Simulation summary

Crystal & Symmetry & Case & Theory & Remark & Result \\
\hline
3R-copper indium oxide & - & conduction electrons & HSE06 + SOC & - & absolute Seebeck coefficient S(T = 900 K) at doping level N = 1e+18 cm⁻³ -538 μV/K; absolute Seebeck coefficient S(T = 900 K) at doping level N = 1e+19 cm⁻³ -341 μV/K; absolute Seebeck coefficient S(T = 900 K) at doping level N = 1e+20 cm⁻³ -158 μV/K \\
Ba6NiPt & P-31c & - & r²SCAN & - & E_form -0.2 eV/atom \\
Ca2Ni5Sb3 & No. 36 & - & r²SCAN & - & E_form -0.4 eV/atom \\
TiMoCo2Si2 & No. 31 & (120) face & RPBE & - & RPBE ΔE_ads(*N) -0.81 eV \\
In3Ga4Sb3As4 & No. 160 & (10-10)-plane biaxial strain: -3%, cell clamped out of plane & GGA-PBEsol & - & strain energy E_s 22.68 meV/atom; average of the two in-plane principal stresses (tension taken as positive) -4.561 GPa \\
zinc-blende indium phosphide & - & interstitial Li diffusion, singly positive & RPA+ on r2SCAN's orbitals & - & activation energy for 3D migration 0.62 eV \\
CuZnP4O12 & No. 15 & - & HSE & - & ion-clamped dielectric constant 2.69; index of refraction 1.64; birefringence δ 0.040; R (below E_g) 0.059; electronic polarisability 18.1 Å³ per formula unit \\
strontium pyroniobate (Sr2Nb2O7) & No. 12 & - & r²SCAN & - & strongest IR peak position 697 cm^-1; absolute infrared intensity of the most intense band 2584 km/mol; summed IR intensity ΣI_IR 10500 km/mol; wavenumber of the highest-lying longitudinal polar phonon 898 cm^-1 \\
LuTiO3 & No. 62 & - & r2SCAN+U & - & effective density of states in the valence band at 300 K 5.7e+20 per cm³; splitting between the top valence band and the next same-spin band 0.00 eV \\
ordered Mg0.375Cd0.625Sb & No. 1 & temperature: 900, bands: hse06, carriers: holes, doping: 19 & r2SCAN's bands fitted to HSE06's (with spin-orbit coupling) & - & HSE06+SOC band gap of the bands used 0.71 eV \\
NbMoNi2Al4 & No. 115 & neutral vacancy on the Mo sublattice, 32-site supercell, all Δμ = 0 relative to the elemental phases & GGA-PBEsol & - & energy of formation 0.7 eV \\
Co4Ga3Sn & No. 166 & - & r²SCAN & - & cell volume per atom 13 Å³/atom \\
SrMg2BiSb & No. 156 & - & r2SCAN+rVV10 & - & E(VB) − E(VB−1) 0.00 eV \\
layered hexagonal MgMoN2 & - & - & r2SCAN + SOC & The undoped crystal's own electrons and holes change the coefficient by 10 μV/K or more up to 10¹⁸ per cm³ at 900 K, and the second set's often at heavier doping and lower temperature too. Those values hang on the gap, and on giving electrons and holes the same relaxation time. r2SCAN usually makes a gap too narrow. HSE06 gives these bands a gap of 1.24 eV & undoped thermopower S at 600 K with relaxation time inversely proportional to the DOS 637 μV/K; undoped thermopower S at 900 K with relaxation time inversely proportional to the DOS 434 μV/K \\
BaMgRhGa2 & No. 123 & - & r²SCAN & - & ρλ product along the least favorable axis 29.9 ×10⁻¹⁶ Ω m²; current spin polarization 30 % \\
LaRh (010) on top of zinc-blende BN (110), fit 2 & - & - & r2SCAN+rVV10 with HSE06 band edges & this method failed a lab check: a barrier's change between two metals on one substrate & Φ_Bn 2.09 eV; Φ_Bp 3.70 eV \\